| Crystal | Symmetry | Method | Result |
|---|---|---|---|
| brannerite-type CdV2O6 | - | the study of doping limits (r2SCAN, against HSE06's band edges) | n-type doping limit below the CBM 0.35 eV |
| AgAuTeS3 | P21/m | the study of doping limits (r2SCAN, against HSE06's band edges) | n-type doping limit below the CBM -0.35 eV; p-type doping limit above the VBM -0.53 eV; doping limit (lesser of n-type and p-type) -0.53 eV |